r²SCAN+U+rVV10 run on C4H8CoO7 (P-1, no. 2) finished: elastic constant C44 = 25.4 GPa, elastic constant C55 = 6.5 GPa, elastic constant C66 = 18.2 GPa, elastic constant C14 = -3.4 GPa, elastic constant C15 = 2.9 GPa, elastic constant C16 = 3.7 GPa
r²SCAN+rVV10 run on BaZnSiS4 (Fdd2) finished: elastic constant C11 = 83.5 GPa, elastic constant C12 = 29.0 GPa, elastic constant C13 = 25.1 GPa, elastic constant C22 = 53.0 GPa, elastic constant C23 = 29.9 GPa, elastic constant C33 = 83.2 GPa
r²SCAN+U run on SrAg2CoF8 (P1, no. 1) finished: elastic constant C11 = 78.1 GPa, elastic constant C12 = 48.6 GPa, elastic constant C13 = 51.6 GPa, elastic constant C22 = 77.2 GPa, elastic constant C23 = 48.6 GPa, elastic constant C33 = 122 GPa
DFT-r2SCAN run on HfRhAl (P-62m, no. 189) finished: elastic constant C11 = 240 GPa, elastic constant C12 = 124 GPa, elastic constant C13 = 153 GPa, elastic constant C33 = 176 GPa, elastic constant C44 = 86.3 GPa
r²SCAN+rVV10 run on NiPtBi (P-3m1, no. 164) finished: elastic constant C11 = 144 GPa, elastic constant C12 = 55.6 GPa, elastic constant C13 = 43.7 GPa, elastic constant C33 = 74.4 GPa, elastic constant C44 = 20.0 GPa, elastic constant C14 = 9.5 GPa
DFT-r2SCAN run on TaPd5 (Cmmm, no. 65) finished: elastic constant C44 = 85.1 GPa, elastic constant C55 = 109 GPa, elastic constant C66 = 99.8 GPa
DFT-r2SCAN run on Ho3NSe3 (C2/c, no. 15) finished: elastic constant C44 = 32.4 GPa, elastic constant C55 = 27.8 GPa, elastic constant C66 = 40.4 GPa, elastic constant C15 = -3.2 GPa, elastic constant C25 = 4.3 GPa, elastic constant C35 = 4.0 GPa
DFT-r2SCAN run on NbMoRu (P4/nmm, no. 129) finished: elastic constant C11 = 406 GPa, elastic constant C12 = 169 GPa, elastic constant C13 = 160 GPa, elastic constant C33 = 360 GPa, elastic constant C44 = 70.1 GPa, elastic constant C66 = 112 GPa
DFT-r2SCAN run on Co8N (Fm-3m, no. 225) finished: elastic constant C11 = 321 GPa, elastic constant C12 = 171 GPa, elastic constant C44 = 122 GPa
DFT-r2SCAN run on YAu2In2 (Pmmn, no. 59) finished: elastic constant C44 = 22.9 GPa, elastic constant C55 = 23.7 GPa, elastic constant C66 = 20.9 GPa
DFT-r2SCAN run on Ca4RhGa3 (Pmm2, no. 25) finished: elastic constant C11 = 40.8 GPa, elastic constant C12 = 34.7 GPa, elastic constant C13 = 35.2 GPa, elastic constant C22 = 95.0 GPa, elastic constant C23 = 23.5 GPa, elastic constant C33 = 69.8 GPa
DFT-r2SCAN run on YbMo2Al4 (I4/mmm) finished: elastic constant C11 = 235 GPa, elastic constant C12 = 93.3 GPa, elastic constant C13 = 67.7 GPa, elastic constant C33 = 272 GPa, elastic constant C44 = 82.4 GPa, elastic constant C66 = 110 GPa
DFT-r2SCAN run on orthorhombic Zr2WO4(PO4)2 finished: elastic constant C11 = 84.6 GPa, elastic constant C12 = 30.4 GPa, elastic constant C13 = 32.6 GPa, elastic constant C22 = 139 GPa, elastic constant C23 = 73.9 GPa, elastic constant C33 = 150 GPa
r²SCAN+rVV10 run on C8H14O4 (P1) finished: elastic constant C45 = 0.4 GPa, elastic constant C46 = 0.1 GPa, elastic constant C56 = 1.8 GPa
DFT-r2SCAN run on Cu2NiSnS4 (C2) finished: elastic constant C46 = -6.7 GPa
r²SCAN+rVV10 run on CdSnSCl2 (Cmcm) finished: elastic constant C11 = 62.7 GPa, elastic constant C12 = 26.7 GPa, elastic constant C13 = 32.2 GPa, elastic constant C22 = 34.1 GPa, elastic constant C23 = 16.8 GPa, elastic constant C33 = 47.8 GPa